| crystal | space group | method | result |
|---|---|---|---|
| BaCaB2O5 | P21/c | r²SCAN shifted to the HSE06 gap | n (λ = 589 nm, E at 3° to a) 1.66; RI at 589 nm (along b) 1.69; refractive index (589 nm, nearly ⊥ ab plane) 1.70 |
| K2TlUBr6 | C2/m | r²SCAN+U shifted to the HSE06 gap | n (λ = 589 nm, E at 16° to a) 1.83; RI at 589 nm (along b) 1.83; refractive index (589 nm, 18° from c) 1.86 |
| BaIn2Se4 | Cccm | r²SCAN+rVV10 shifted to the HSE06 gap | RI at 589 nm (along a) 2.75; RI at 589 nm (along b) 2.53; refractive index for 589 nm light polarised parallel to the c-axis 2.53 |
| C10H10BrF6N2P | P21/c | r²SCAN+rVV10 shifted to the HSE06 gap | refractive index (589 nm, 28° from c) 1.53; RI at 589 nm (along b) 1.71; n (λ = 589 nm, E at 26° to a) 1.90 |
| AgH4F5 | I41/a | r²SCAN shifted to the HSE06 gap | ordinary refractive index at 589 nm 1.40; refractive index for 589 nm light polarised parallel to the c-axis 1.39 |
| PbCd(CO3)2 | R-3 | r²SCAN shifted to the HSE06 gap+SOC | ordinary refractive index at 589 nm 1.95; refractive index for 589 nm light polarised parallel to the c-axis 1.75 |
| LaSbO4 | P21/c | r²SCAN shifted to the HSE06 gap | RI at 589 nm (along a) 1.98; index of refraction at 589 nm for light polarized perpendicular to the ab-plane 2.02; RI at 589 nm (along b) 2.03 |
| Y3Ag4ScS8 | R-3m | r²SCAN+rVV10 shifted to the HSE06 gap | ordinary refractive index at 589 nm 2.81; refractive index for 589 nm light polarised parallel to the c-axis 2.68 |
| C28H20Br2HgN8O2 | P-1 | r²SCAN+rVV10 shifted to the HSE06 gap | n (λ = 589 nm, E at 30° to a) 1.67; 589 nm refractive index along an indicatrix axis inclined at 31° to b 2.08; refractive index (589 nm, 31° from c) 2.44 |
| ordered In2Se0.5S2.5 | Pmmn | r²SCAN+rVV10 shifted to the HSE06 gap | RI at 589 nm (along a) 2.81; RI at 589 nm (along b) 2.68; refractive index for 589 nm light polarised parallel to the c-axis 3.03 |
| Ca2CrO4Cl | Pbcm | r²SCAN+U shifted to the HSE06 gap | RI at 589 nm (along a) 1.96; RI at 589 nm (along b) 1.92; refractive index for 589 nm light polarised parallel to the c-axis 1.94 |
| C15H15F3N4O2 | P-1 | r²SCAN+rVV10 shifted to the HSE06 gap | 589 nm refractive index along an indicatrix axis inclined at 47° to b 1.50; n (λ = 589 nm, E at 33° to a) 1.84; refractive index (589 nm, 42° from c) 2.17 |